DFT results

According to DFT (r2SCAN), a complex of Hf-site Mg and Hf-site Ga in ordered Hf0.5Zr0.5O2 (#7) (alloy in an ordered configuration) (remark: some electrons of Ga_Hf–Mg_Hf(-5) may be the host's own; Ga_Hf–Mg_Hf(-5) may not be converged; the host may rearrange around Ga_Hf–Mg_Hf(-5); some electrons of Ga_Hf(-3) may be the host's own; the host may rearrange around Ga_Hf(-3)) has a binding energy (positive if they attract) (Ga_Hf(-3) + Mg_Hf(-2) → Ga_Hf–Mg_Hf(-5)) of -0.63 eV. At the DFT (r2SCAN) level, Be on Al's site next to Be on Al's site in wurtzite AlN (P63mc) shows a binding energy (positive if they attract) (Be_Al(-1) + Be_Al(0) → Be_Al–Be_Al(-1)) of 0.26 eV and a binding energy (positive if they attract) (Be_Al(-1) + Be_Al(-1) → Be_Al–Be_Al(-2)) of -0.59 eV. According to DFT (r2SCAN), a complex of Al-site Si and O-site C in alpha-aluminum oxide (remark: C_O–Si_Al(+5) has rearranged away from the named sites; C_O–Si_Al(+5) may not be converged; the host may rearrange around C_O–Si_Al(+5); C_O(+4) may not be converged) has a binding energy (positive if they attract) (C_O(+4) + Si_Al(+1) → C_O–Si_Al(+5)) of -1.12 eV. According to DFT (r2SCAN), a complex of In-site Zn and O-site C in cubic indium(III) oxide (remark: the host may rearrange around C_O(+4)) has a binding energy (positive if they attract) (C_O(+4) + Zn_In(-1) → C_O–Zn_In(+3)) of 2.77 eV. According to hybrid DFT (HSE06), Ca on Hf's site next to Sc on Hf's site in monoclinic HfO2 (P21/c) has a binding energy (positive if they attract) (Ca_Hf(-2) + Sc_Hf(-1) → Ca_Hf–Sc_Hf(-3)) of -0.34 eV. According to DFT (r2SCAN), a complex of Ga-site Fe and N-site F in gallium(III) nitride has a binding energy (positive if they attract) (F_N(+2) + Fe_Ga(0) → F_N–Fe_Ga(+2)) of 0.07 eV and a binding energy (positive if they attract) (F_N(+2) + Fe_Ga(-1) → F_N–Fe_Ga(+1)) of 1.83 eV.